cubic Bi4Au3Sm3 in I-43d was studied in r2SCAN+rVV10, where its average net Bader charge per Sm atom equals 1.63 e, its average net Bader charge per Au atom equals -1.13 e and its average net Bader charge per Bi atom equals -0.37 e.
tetragonal Ir9Hf2Sc in P4/mmm was studied in r²SCAN, where its average net Bader charge per Sc atom equals 1.64 e, its average net Bader charge per Hf atom equals 1.90 e and its average net Bader charge per Ir atom equals -0.60 e.
Within r²SCAN, monoclinic Mo2AlNaO8 in C2/c is found to have an average net Bader charge per Na atom of 0.91 e, an average net Bader charge per Al atom of 2.61 e, an average net Bader charge per Mo atom of 2.77 e and an average net Bader charge per O atom of -1.13 e.
Within r2SCAN+U, triclinic Ni5Li6O10 in P-1 is found to have an average net Bader charge per Li atom of 0.89 e, an average net Bader charge per Ni atom of 1.40 e and an average net Bader charge per O atom of -1.23 e.
Within r2SCAN+rVV10, monoclinic Pu2LaNa3Te6 in C2/m is found to have an average net Bader charge per Na atom of 0.86 e, an average net Bader charge per La atom of 1.74 e, an average net Bader charge per Pu atom of 1.62 e and an average net Bader charge per Te atom of -1.26 e.
monoclinic C2H6ClN3OS in P21/c was studied in r2SCAN+rVV10, where its average net Bader charge per C atom equals 0.79 e, its average net Bader charge per H atom equals 0.49 e, its average net Bader charge per O atom equals -1.25 e, its average net Bader charge per N atom equals -0.98 e, its average net Bader charge per S atom equals 0.41 e and its average net Bader charge per Cl atom equals -0.76 e.
Within r²SCAN, Ta4InC2S in P-6m2 is found to have an average net Bader charge per Ta atom of 1.49 e, an average net Bader charge per In atom of -0.54 e, an average net Bader charge per C atom of -2.04 e and an average net Bader charge per S atom of -1.33 e.
Within r²SCAN, HfTiNi2 in R-3m is found to have an average net Bader charge per Hf atom of 1.51 e, an average net Bader charge per Ti atom of 1.30 e and an average net Bader charge per Ni atom of -1.40 e.
Within r²SCAN, cubic GaCuCoSc in F-43m is found to have an average net Bader charge per Sc atom of 1.47 e, an average net Bader charge per Co atom of -0.56 e, an average net Bader charge per Cu atom of -0.64 e and an average net Bader charge per Ga atom of -0.27 e.
La8SnSb3Te4 in R-3m was studied in r2SCAN+rVV10, where its average net Bader charge per La atom equals 1.55 e, its average net Bader charge per Sn atom equals -1.81 e, its average net Bader charge per Sb atom equals -1.70 e and its average net Bader charge per Te atom equals -1.38 e.
Nb2CS MAX phase in P63/mmc was studied in r²SCAN, where its average net Bader charge per Nb atom equals 1.57 e, its average net Bader charge per C atom equals -1.88 e and its average net Bader charge per S atom equals -1.25 e.
Within r²SCAN, LaRh2Zn4 in P42/mnm is found to have an average net Bader charge per La atom of 1.53 e, an average net Bader charge per Rh atom of -1.02 e and an average net Bader charge per Zn atom of 0.13 e.